Simulation summary

Calculations on a dilute Co solute in L12 FeNi3 (Pm-3m) with r²SCAN (remark: it replaces Ni; with a chemical potential of -0.16 eV for the replaced atom) yield an impurity solution energy relative to its pure element of -0.09 eV.
With r²SCAN, we obtain for As in dilute solid solution in ordered Sn₀.₇₅Ge₀.₂₅ (P-4m2, no. 115) (remark: it replaces Sn; with a chemical potential of 0.0 eV for the replaced atom) an impurity solution energy relative to its pure element of 0.15 eV.
Calculations on V in dilute solid solution in Co₂Si (Pnma, no. 62) with r²SCAN (remark: it replaces Co; with a chemical potential of 0.0 eV for the replaced atom) yield an impurity solution energy relative to its pure element of -0.27 eV.
Calculations on a dilute Sn solute in Ni2HfSb (P63/mmc) with r²SCAN (remark: it replaces Sb; with a chemical potential of -0.44 eV for the replaced atom) yield an impurity solution energy relative to its pure element of -0.28 eV.
With r²SCAN, we obtain for Ca in dilute solid solution in BaAg₂Sn₂ (I4/mmm, no. 139) (remark: it replaces Ba; with a chemical potential of -2.04 eV for the replaced atom) an impurity solution energy relative to its pure element of -1.25 eV.
With r²SCAN, we obtain for Ga in dilute solid solution in Hf₃Ge₂ (P4/mbm, no. 127) (remark: it replaces Ge; with a chemical potential of -1.13 eV for the replaced atom) an impurity solution energy relative to its pure element of -0.60 eV.
With r²SCAN, we obtain for a dilute Sr solute in B2 FeCo (Pm-3m) (remark: it replaces Fe; with a chemical potential of -0.43 eV for the replaced atom) an impurity solution energy relative to its pure element of 4.94 eV.
Calculations on La in dilute solid solution in orthorhombic perovskite SrRuO₃ with r²SCAN (remark: it replaces Sr; with a chemical potential of -5.52 eV for the replaced atom) yield an impurity solution energy relative to its pure element of -7.37 eV.
With r²SCAN, we obtain for a dilute Cu solute in Ti7TaN8 (Fm-3m) (remark: it replaces Ta; with a chemical potential of -1.56 eV for the replaced atom) an impurity solution energy relative to its pure element of 1.22 eV.
With r²SCAN, we obtain for a dilute Ca solute on Ta's site in AlB2-type TaB2 (P6/mmm) (remark: with a chemical potential of -1.32 eV for the replaced atom) an impurity solution energy relative to its pure element of -1.12 eV.
Calculations on P in dilute solid solution in rock salt VN with r²SCAN (remark: it replaces V; with a chemical potential of -1.42 eV for the replaced atom) yield an impurity solution energy relative to its pure element of 2.05 eV.
With r²SCAN, we obtain for Cu in dilute solid solution in β-Mo₂N (remark: it replaces Mo; with a chemical potential of 0.0 eV for the replaced atom) an impurity solution energy relative to its pure element of 0.85 eV.
With r²SCAN, we obtain for dilute barium replacing tantalum in WC-type TaN (remark: with a chemical potential of -1.59 eV for the replaced atom) an impurity solution energy relative to its pure element of 6.97 eV.
Calculations on Cu in dilute solid solution in D019 Mn₃Ge with r²SCAN (remark: it replaces Ge; with a chemical potential of -0.48 eV for the replaced atom) yield an impurity solution energy relative to its pure element of 0.15 eV.